* As₃MnPd₄Sr₂ [P4̄m2]: r2SCAN occupation n_4p per As atom 4.0, band center ε_4p − EF of occupied As states -3.58 eV
* Dy₄Ge₄InNi₂ [C2/m]: r2SCAN occupation n_5d per Dy atom 2.2, band center ε_5d − EF of occupied Dy states -2.55 eV, occupation n_3d per Ni atom 8.9, band center ε_3d − EF of occupied Ni states -1.96 eV, occupation n_5s per In atom 1.1, band center ε_5s − EF of occupied In states -6.03 eV
* Bi₂N₂Se₃ [P1̄]: r²SCAN+rVV10 occupation n_6s per Bi atom 1.9, centroid of the occupied Bi 6s PDOS (E_VBM = 0) -10.44 eV, occupation n_6p per Bi atom 2.0, centroid of the occupied Bi 6p PDOS (E_VBM = 0) -3.14 eV, occupation n_2p per N atom 3.0, centroid of the occupied N 2p PDOS (E_VBM = 0) -6.88 eV
* Cr₂IrTe₆ [C2/m]: r²SCAN+rVV10 occupation n_3d per Cr atom 4.9, band center ε_3d − EF of occupied Cr states -1.91 eV, occupation n_5d per Ir atom 8.1, band center ε_5d − EF of occupied Ir states -2.79 eV, occupation n_5s per Te atom 1.8, band center ε_5s − EF of occupied Te states -11.20 eV
* Ba₂NbO₆Pu [C2/m]: r²SCAN+U occupation n_5p per Ba atom 5.9, centroid of the occupied Ba 5p PDOS (E_VBM = 0) -13.07 eV, occupation n_6d per Pu atom 1.2, centroid of the occupied Pu 6d PDOS (E_VBM = 0) -4.52 eV, occupation n_5f per Pu atom 5.3, centroid of the occupied Pu 5f PDOS (E_VBM = 0) -0.48 eV
* AgGa₃Sn [P2₁/m]: r2SCAN occupation n_4d per Ag atom 9.7, band center ε_4d − EF of occupied Ag states -5.60 eV, occupation n_4s per Ga atom 1.2, band center ε_4s − EF of occupied Ga states -6.17 eV, occupation n_4p per Ga atom 2.1, band center ε_4p − EF of occupied Ga states -3.58 eV
* Au₃La₂RhZn₄ [P4̄m2]: r2SCAN occupation n_5d per La atom 2.3, band center ε_5d − EF of occupied La states -2.59 eV, occupation n_4f per La atom 0.2, band center ε_4f − EF of occupied La states -1.95 eV, occupation n_4d per Rh atom 8.7, band center ε_4d − EF of occupied Rh states -2.12 eV
* aluminogermanate sodalite Al₃ClGe₃Li₄O₁₂: r2SCAN occupation n_3p per Al atom 0.7, centroid of the occupied Al 3p PDOS (E_VBM = 0) -2.90 eV, occupation n_4s per Ge atom 0.5, centroid of the occupied Ge 4s PDOS (E_VBM = 0) -6.66 eV, occupation n_4p per Ge atom 1.0, centroid of the occupied Ge 4p PDOS (E_VBM = 0) -3.65 eV
* C₁₁H₁₃CrNO₅S [P1̄]: r²SCAN+rVV10 occupation n_2p per N atom 3.5, centroid of the occupied N 2p PDOS (E_VBM = 0) -6.59 eV, occupation n_1s per H atom 0.6, centroid of the occupied H 1s PDOS (E_VBM = 0) -6.33 eV, occupation n_3d per Cr atom 5.4, centroid of the occupied Cr 3d PDOS (E_VBM = 0) -1.62 eV
* Pt₆Sc₅Sn [Immm]: r2SCAN occupation n_3d per Sc atom 1.8, band center ε_3d − EF of occupied Sc states -3.10 eV, occupation n_5d per Pt atom 9.0, band center ε_5d − EF of occupied Pt states -3.69 eV, occupation n_5s per Sn atom 1.5, band center ε_5s − EF of occupied Sn states -7.98 eV
* Ba2Pd4In3Bi [P-4m2]: r2SCAN occupation n_5p per In atom 2.1, band center ε_5p − EF of occupied In states -2.31 eV, occupation n_6s per Bi atom 1.7, band center ε_6s − EF of occupied Bi states -11.07 eV, occupation n_6p per Bi atom 3.5, band center ε_6p − EF of occupied Bi states -2.85 eV
* I₄OTaTl [C2]: r²SCAN+rVV10 occupation n_2p per O atom 4.8, centroid of the occupied O 2p PDOS (E_VBM = 0) -4.26 eV, occupation n_5p per I atom 5.2, centroid of the occupied I 5p PDOS (E_VBM = 0) -1.95 eV